Simulation summary

orthorhombic Gd3Pb7 [Cmmm, orthorhombic] by PBEsol -> volume of the conventional unit cell (Z = 2) 556.5 Å³
CsCl-type zirconium cobalt by PET-OMat (a learned potential that was trained on PBE), at its own relaxed structure and not DFT's -> volume of the conventional unit cell 32.56 Å³, number of atoms in the cell 2
tetragonal Hg3S2Te [I-4m2, tetragonal] by PBE -> volume of the conventional unit cell (12 atoms) 359.9 Å³
rhombohedral Ga7N3SbAs3 [R3, rhombohedral] by HSE06 -> volume of the conventional unit cell (hexagonal axes, Z = 3) 740.6 Å³
hexagonal zinc(II) selenide by PBE -> volume of the conventional unit cell 94.30 Å³, number of atoms in the cell 4
monoclinic barium selenite [P21/m, monoclinic] by PBE -> volume of the conventional unit cell (10 atoms) 182.1 Å³
tetragonal SrAgGaGe2 [I-4m2, tetragonal] by r²SCAN -> volume of the conventional unit cell (10 atoms) 216.5 Å³
AlNbO4 [Cmmm] by r²SCAN -> volume of the conventional unit cell (12 atoms) 123.6 Å³, volume per atom 10.30 Å³